Computed values

r2SCAN meta-GGA predicts that NaAl(CO3)(OH)2 (space group Imma, no. 74) has an occupation n_3p per Al atom of 0.7, a centroid of the occupied Al 3p PDOS (E_VBM = 0) of -4.94 eV, an occupation n_1s per H atom of 0.3, a centroid of the occupied H 1s PDOS (E_VBM = 0) of -6.32 eV, an occupation n_2p per C atom of 1.4 and a centroid of the occupied C 2p PDOS (E_VBM = 0) of -5.79 eV.
r2SCAN meta-GGA gives LaPd6Pt6 (space group Immm, no. 71) an occupation n_5d per Pt atom of 8.9 and a mean energy of the filled platinum 5d states measured from the Fermi level of -3.32 eV.
r2SCAN meta-GGA predicts that BaPd2In2 (space group I4/mmm) has an occupation n_5p per In atom of 2.2 and a mean energy of the filled indium 5p states measured from the Fermi level of -2.33 eV.
r2SCAN meta-GGA predicts that V3Ni20B6 (space group Fm-3m, no. 225) has an occupation n_3d per V atom of 3.9, a mean energy of the filled vanadium 3d states measured from the Fermi level of -2.55 eV, an occupation n_3d per Ni atom of 8.8, a mean energy of the filled nickel 3d states measured from the Fermi level of -2.43 eV, an occupation n_2p per B atom of 2.9 and a mean energy of the filled boron 2p states measured from the Fermi level of -4.96 eV.
r2SCAN meta-GGA gives ScPtSi (space group Pnma, no. 62) an occupation n_3d per Sc atom of 1.8, a mean energy of the filled scandium 3d states measured from the Fermi level of -2.51 eV, an occupation n_5d per Pt atom of 8.9, a mean energy of the filled platinum 5d states measured from the Fermi level of -4.38 eV, an occupation n_3p per Si atom of 3.2 and a mean energy of the filled silicon 3p states measured from the Fermi level of -3.79 eV.
r2SCAN+rVV10 gives Cd2(C4O4)(OH)2 (space group Pbca) an occupation n_4d per Cd atom of 9.9, a centroid of the occupied Cd 4d PDOS (E_VBM = 0) of -7.02 eV, an occupation n_1s per H atom of 0.3, a centroid of the occupied H 1s PDOS (E_VBM = 0) of -6.68 eV, an occupation n_2p per C atom of 2.2 and a centroid of the occupied C 2p PDOS (E_VBM = 0) of -6.14 eV.
r2SCAN+rVV10 predicts that C17H13N3O (space group P-1) has an occupation n_2p per C atom of 2.7, a centroid of the occupied C 2p PDOS (E_VBM = 0) of -5.13 eV, an occupation n_1s per H atom of 0.7, a centroid of the occupied H 1s PDOS (E_VBM = 0) of -5.77 eV, an occupation n_2p per O atom of 4.6 and a centroid of the occupied O 2p PDOS (E_VBM = 0) of -3.58 eV.
r2SCAN meta-GGA gives YCu5Al7 (space group Imm2, no. 44) an occupation n_4d per Y atom of 2.6, a mean energy of the filled yttrium 4d states measured from the Fermi level of -2.60 eV, an occupation n_3d per Cu atom of 9.7, a mean energy of the filled copper 3d states measured from the Fermi level of -4.00 eV, an occupation n_3p per Al atom of 2.4 and a mean energy of the filled aluminum 3p states measured from the Fermi level of -4.11 eV.
r2SCAN+rVV10 predicts that InTe (space group Pm-3m, no. 221) has an occupation n_5s per In atom of 1.6, a mean energy of the filled indium 5s states measured from the Fermi level of -4.10 eV, an occupation n_5p per In atom of 1.4, an occupation n_5s per Te atom of 1.8, a mean energy of the filled tellurium 5s states measured from the Fermi level of -10.88 eV and an occupation n_5p per Te atom of 4.2.
r2SCAN meta-GGA predicts that ZnInON (space group Pca2_1, no. 29) has an occupation n_2p per O atom of 5.2, a centroid of the occupied O 2p PDOS (E_VBM = 0) of -3.33 eV, an occupation n_2p per N atom of 4.4 and a centroid of the occupied N 2p PDOS (E_VBM = 0) of -2.02 eV.
r2SCAN meta-GGA predicts that Pd4Pt5Ge4 (space group I4/m, no. 87) has an occupation n_4p per Ge atom of 2.7 and a mean energy of the filled germanium 4p states measured from the Fermi level of -5.04 eV.
r2SCAN meta-GGA gives ordered Zr0.5Ti0.5Cu (space group Fm-3m, no. 225) an occupation n_4d per Zr atom of 3.4, a mean energy of the filled zirconium 4d states measured from the Fermi level of -2.14 eV, an occupation n_3d per Ti atom of 2.9, a mean energy of the filled titanium 3d states measured from the Fermi level of -1.52 eV, an occupation n_3d per Cu atom of 9.6 and a mean energy of the filled copper 3d states measured from the Fermi level of -3.39 eV.